DFT results

| formula | symmetry | case | method | remark | result | experimental value |
|---|---|---|---|---|---|---|
| MoInMgF6 | P-31c | - | r2SCAN+U | - | mean electron effective mass 0.99 m_e | - |
| C6H12ClNO2 | P21 | - | r2SCAN+rVV10 | - | electrons per atom (filled shells, N 2p) 3.7; band centre from the valence band top (filled shells, N 2p) -6.80 eV; electrons per atom (filled shells, Cl 3p) 5.7; band centre from the valence band top (filled shells, Cl 3p) -0.41 eV | - |
| Mn23Lu6 | Fm-3m | - | DFT (r2SCAN) | - | mean Bader charge (Lu) 1.27 e; mean Bader charge (Mn) -0.33 e | - |
| cubic perovskite NbSrO3 | - | isolated Al impurity | DFT (r2SCAN) | it replaces Nb; with a chemical potential of -0.12 eV for the replaced atom | heat of solution from its element -1.71 eV | - |
| Pd4CuIn | C2/m | - | DFT-PBEsol | - | formation energy -0.30 eV/atom | - |
| Ni5Rh6Ir | Cmmm | - | DFT (r2SCAN) | - | nearest neighbours (Ni–Rh) 2.57 Å; nearest neighbours (Rh–Ir) 2.63 Å | - |
| strontium titanate | P4mm | vacant Sr site | r2SCAN with HSE06 band edges | By its imaginary polar vibration the perfect crystal would distort at 0 K, and these numbers are for the undistorted form | transition level above valence band (+2/+1) 0.39 eV; transition level below conduction band (+2/+1) 2.97 eV | - |
| CeKRbF6 | P-31c | - | DFT (r2SCAN) | - | mean Bader charge (Rb) 0.93 e; mean Bader charge (K) 0.91 e; mean Bader charge (Ce) 2.61 e; mean Bader charge (F) -0.74 e | - |
| L12 Pd3Fe | - | Fe–Pd exchange defect, charge: 0 | DFT (r2SCAN) | - | energy to exchange two nearby atoms 0.27 eV | - |
| PaCrSe4 | C2/c | - | DFT (r2SCAN) | - | formation energy -1.18 eV/atom | - |
| C4VMo7 | P3m1 | - | PET-OMat-S (machine-learned potential) | - | volume 12.4 Å³/atom | - |
| Mn3Cr3W2O16 | P1 | - | hybrid DFT (HSE06) | - | calculated least direct gap 1.97 eV; calculated band gap with spin-orbit coupling 1.91 eV | - |
| Mg6NiO8 | Fm-3m | neutral Mg vacancy, Mg-rich | r2SCAN+U | - | change of net moment 2 μB | - |
| SnIrRhHf | F-43m | - | DFT (r2SCAN) | - | colour CIELAB (L*) 70; colour CIELAB (a*) 2; colour CIELAB (b*) -3; colour CIELAB (C*) 4 | - |
| zinc sulfide | P3m1 | +2.4% biaxial strain in the (0001) plane | r2SCAN+D3(BJ) | - | calculated smallest direct gap 2.507 eV | unstrained ZnS (cubic, F-43m): band gap = 3.8 eV (single crystal) |
| Ba2CaGa2As4 | C2/m | holes | HSE06+SOC | - | Seebeck coefficient at 900 K (doping 1e+18 per cm³) -122 μV/K; Seebeck coefficient at 900 K (doping 1e+19 per cm³) 147 μV/K; Seebeck coefficient at 900 K (doping 1e+20 per cm³) 304 μV/K; Seebeck coefficient at 900 K (doping 1e+21 per cm³) 122 μV/K | - |
| MoAl3Mg2S8 | R-3m | - | DFT (r2SCAN) | - | field gradient Vzz (Mg) -0.27 ×10²¹ V/m²; field gradient's asymmetry (Mg) 0.00; quadrupole coupling size (Mg) 1.28 MHz; highest NQR line (Mg) 0.383 MHz; field gradient Vzz (Al) 0.26 ×10²¹ V/m²; field gradient's asymmetry (Al) 0.94 | - |
| scandium dioxide | C2/m | - | hybrid DFT (HSE06) | - | lowest optical phonon at the zone centre (negative if imaginary) 201.6 cm⁻¹ | - |
| SrCa3Cu2O6 | Cm | - | r2SCAN+U | - | net magnetic moment 0.00 μB/atom | - |
| AgBaPTe4 | I-4 | - | hybrid DFT (HSE06) | - | calculated band gap 1.19 eV | - |
| ordered AlAs0.8Sb0.2 | Imm2 | neutral interstitial Li atom, 30-atom cell, from the pure elements | DFT (r2SCAN) | - | formation energy 0.50 eV | - |
| Pd3B2 | R-3c | - | r2SCAN+rVV10 | - | calculated band gap 0.00 eV | - |
| Au5Ba2Ge | Imm2 | - | DFT (r2SCAN) | - | calculated band gap with spin-orbit coupling 0.00 eV | - |
| Pt2MoGe3 | Pmc21 | - | DFT (r2SCAN) | - | mean interband ε2 from 800 to 2500 nm 16 | - |
| CuBi5S8 | C2 | - | HSE06+SOC | - | undoped conductivity over relaxation time (300 K) 0.0034 ×10¹⁸ per Ω m s; undoped conductivity over relaxation time (600 K) 0.23 ×10¹⁸ per Ω m s; undoped conductivity over relaxation time (900 K) 1.1 ×10¹⁸ per Ω m s | - |
| SrSnZr2O6 | R3 | at 16 GPa | hybrid DFT (HSE06) | - | change in volume -20.74 % | - |
| TlPt5 | Cmmm | - | PET-OMAD-S (machine-learned potential) | - | volume 15.9 Å³/atom | - |
| ZrLiNaF6 | P312 | - | HSE06+BSE | - | binding energy of the lowest direct exciton 3.517 eV; energy of the lowest bright exciton 6.303 eV; refractive index at 589 nm with excitons 1.562 | - |
| C10H6In2F4N4 | C2/m | - | HISS | doubtful | hole mass (harmonic mean over directions) 2.920 m_e | - |
| Ti2As | I4/mmm | - | PET-OMat-S (machine-learned potential) | - | volume 16.1 Å³/atom | - |
| Ti3VRh2 | Cmmm | - | DFT (r2SCAN) | - | elastic constant (C44) 73.6 GPa; elastic constant (C55) 69.4 GPa; elastic constant (C66) 109 GPa | - |
| LaGaO3 | Pm-3m | electrons | HSE06+SOC | - | highest power factor over relaxation time (300 K) 5.7 ×10¹⁰ W/(m K² s); highest power factor over relaxation time (600 K) 17 ×10¹⁰ W/(m K² s); highest power factor over relaxation time (900 K) 28 ×10¹⁰ W/(m K² s) | - |